DFT results

compound, space group, case, method, remark, result
zincblende boron monoarsenide, -, "migration of the H interstitial, q=+1", DFT (r2SCAN), this method missed its lab check, E_mig for diffusion in three dimensions 0.76 eV
AuCu4Er, F-43m, -, DFT (r2SCAN), -, principal EFG component Vzz at the Er site 0.00 ×10²¹ V/m²; principal EFG component Vzz at the Cu site -3.81 ×10²¹ V/m²; Cu-site field-gradient asymmetry parameter 0.00; Cu quadrupolar coupling magnitude 20.2 MHz; max. NQR freq. (Cu) 10.1 MHz; principal EFG component Vzz at the Au site 0.00 ×10²¹ V/m²
C15 YNi2(110)/cubic InP(110), -, -, r2SCAN+rVV10, -, minimum interfacial distance 2.14 Å; interface dipole potential -1.42 eV
CdMg2SeS2, Cmc21, -, DFT (r2SCAN), -, "1D RMS atomic displacement (Mg, 0 K) 6.0 pm; 1D RMS atomic displacement (Mg, 300 K) 11.6 pm; 1D RMS atomic displacement (S, 0 K) 5.4 pm; 1D RMS atomic displacement (S, 300 K) 10.9 pm; 1D RMS atomic displacement (Se, 0 K) 4.5 pm; 1D RMS atomic displacement (Se, 300 K) 11.3 pm"